DFT results

1. KCoMnCl6 in P1: r2SCAN+U+rVV10 Curie-Weiss temperature θ_CW 12 K
2. RhRuO4 in P2_1/c: r2SCAN volume dependence of the magnetic moment, ∂ln m/∂ln V 3.01, inverse volume compressibility 265 GPa
3. tetragonal SrHBr(001)/cubic SrS(100) heterojunction, lattice match 2: r2SCAN+rVV10 with HSE06 band edges ΔE_v (SrHBr relative to SrS) -1.91 eV, ΔE_c (SrHBr relative to SrS) -0.552 eV
4. Cu2MgSiTe4 in I-42m, Cu vacancy: HSE06 acceptor ionization energy (0/-) 0.07 eV, charge-state transition level (0/-) under the CBM 1.49 eV
5. FeBi2PbO6 in R3, R3 order with 100% unlike pairs: PBEsol largest on-site spin moment 3.605 Bohr magnetons
6. Cs2Fe2P3O8F7 in Aea2: r2SCAN+U volume 15.9 Å3/atom
7. NdBi2O4Cl in P4/mmm: r2SCAN abs(C_Q) for O 4.62 MHz, highest nuclear quadrupole resonance frequency of oxygen 1.24 MHz, main component V_zz of the EFG tensor at Cl -0.37 ×10²¹ V/m², chlorine electric field gradient (EFG) asymmetry parameter 0.00, abs(C_Q) for Cl 0.735 MHz, highest nuclear quadrupole resonance frequency of chlorine 0.368 MHz
8. Cu2CrO5 in I4_1/a: r2SCAN magnetization M 0.00 Bohr magnetons per atom
9. SrMnBi2 in I4/mmm, dilute solid solution of molybdenum: r2SCAN+rVV10 (remark: it replaces Mn; with a chemical potential of -0.19 eV for the replaced atom) solution energy relative to the elemental solute 1.62 eV
10. orthorhombic Ag2BaSnSe4(010)/rhombohedral Ge4As2Te7(0001): r2SCAN+rVV10 interfacial work of separation 0.26 J/m², minimum interfacial distance 3.39 Å, interface dipole barrier 0.11 eV
11. PtSnF6 in C2/m: r2SCAN+rVV10 main component V_zz of the EFG tensor at Sn -22.1 ×10²¹ V/m², tin electric field gradient (EFG) asymmetry parameter 0.06
12. MgZn2SSe2 in Cm: PBEsol electron effective mass m* 0.15 m_e
13. CuAlTeSe in Cc, (11-1) surface, terminated by Te over Al, Te and Al, from the bulk band edges: HSE06 surface electron affinity 3.50 eV
14. C6H11N3 in C2/c, H vacancy, at (0.25, 0.42, 0.23), Wyckoff 8f, μ_i from equilibrium with the crystal's decomposition phases: r2SCAN+rVV10 with HSE06 band edges formation energy at the VBM for charge state +1 -0.74 eV, formation energy at the VBM for charge state 0 1.34 eV, formation energy at the VBM for charge state -1 5.57 eV
15. F-43m AlP(100) on I4/mcm Ba3TiS5(001): r2SCAN+rVV10 minimum interfacial distance 2.25 Å
16. α-Sb2Te3: r2SCAN+SOC (remark: The undoped crystal's own electrons and holes change the coefficient by 10 μV/K or more up to 10¹⁸ per cm³ at 300 K, up to 10¹⁹ at 600 K and up to 10²⁰ at 900 K, and the second set's often at heavier doping and lower temperature too. Those values hang on the gap, and on giving electrons and holes the same relaxation time. r2SCAN usually makes a gap too narrow. HSE06 gives these bands a gap of 0.04 eV) intrinsic Seebeck coefficient at room temperature with DOS scattering -18 μV/K, intrinsic Seebeck coefficient at 600 K with DOS scattering -40 μV/K, intrinsic Seebeck coefficient at 900 K with DOS scattering -36 μV/K
17. CsPHSe3 in C2/m: r2SCAN+rVV10 computed bandgap energy 1.51 eV
18. Y2NiIr2 in C2/c: r2SCAN yttrium 4d density of states at the Fermi energy per eV per yttrium atom 0.38, nickel 3d density of states at the Fermi energy per eV per nickel atom 0.81, iridium 5d density of states at the Fermi energy per eV per iridium atom 0.68
19. NiCoSe4 in P2/m: r2SCAN+rVV10 imaginary dielectric function ε_2 (interband only) at 3 eV 12, imaginary dielectric function ε_2 (interband only) at 5 eV 5.9
20. La2PdAu3Al4 in P-4m2: r2SCAN volume 20.5 Å3/atom
21. HfRh2Ga in I4/mmm, neutral Hf vacancy, cell size N_atoms = 32: LDA electronic DOS in a window of about ±0.4 eV centered on the Fermi energy 0.365 states/eV per atom
22. Rb4OsO4 in I4/m: r2SCAN volume 20.8 Å3/atom
23. C16H12CdN10S2 in P-1: r2SCAN+rVV10 stiffness matrix element C24 -5.5 GPa, stiffness matrix element C25 1.7 GPa, stiffness matrix element C26 -2.5 GPa, stiffness matrix element C34 -9.2 GPa, stiffness matrix element C35 0.2 GPa, stiffness matrix element C36 -0.6 GPa
24. Rb6Br5F in C2/m: r2SCAN+rVV10 average Bader volume of Rb 29.2 Å3, average Bader volume of Br 47.4 Å3, average Bader volume of F 22.8 Å3
25. BaGdCuSe3 in Cmcm, at 300 K: r2SCAN+rVV10 lattice thermal conductivity along the a axis within a single 100 nm grain 2.4 W m⁻¹ K⁻¹, b-axis κ_ph within one 100 nm crystallite 0.95 W m⁻¹ K⁻¹, intragranular κ_lat along the c axis (grain size 100 nm) 1.3 W m⁻¹ K⁻¹
26. LaInBi3 in P21/m: r2SCAN+rVV10 ρλ figure of merit along the worst transport axis 73.1 ×10⁻¹⁶ Ω m²
27. Ca3In4Ga2As6 in C2/m: r2SCAN G 36 GPa, Young's modulus 88 GPa
28. TlHgZrF7 in Cmcm: r2SCAN number of electrons in occupied 6s states per Tl atom 1.9, thallium 6s band centre (filled states only, valence band top at zero) -1.25 eV, number of electrons in occupied 6p states per Tl atom 0.3, thallium 6p band centre (filled states only, valence band top at zero) -2.44 eV, number of electrons in occupied 5d states per Hg atom 9.9, mercury 5d band centre (filled states only, valence band top at zero) -3.21 eV
29. Pt2Te3 in R-3m, (0001) surface, sites: 1: RPA, on RPBE's structures adsorption energy ΔE_ads of O at the random-phase approximation (RPA) level 2.49 eV
30. NiWO4 in P2/c, Se substituting for O (next to 1 Ni and 2 W), 1 in 16: HISS (remark: not the ground state) computed largest spacing between adjacent energy levels near the Fermi level 3.027 eV, computed E_gap (HOMO-LUMO) 3.027 eV, total magnetization of the cell 8 Bohr magnetons, largest on-site spin moment 1.792 Bohr magnetons; vs observed: undoped NiWO4 (wolframite, P2/c): band gap 2.97 eV
31. FeCu5Al2 in P4/mmm: r2SCAN G 51.6 GPa, Young's modulus 139 GPa, Poisson coefficient 0.34, density 7.29 g/cm3, inverse volume compressibility 147 GPa, universal anisotropy index (5G_V/G_R + K_V/K_R − 6) 4.1
32. KAmW2O8 in C2/m: r2SCAN closest W–O contact distance 1.77 Å, closest Am–O contact distance 2.41 Å, closest K–O contact distance 2.56 Å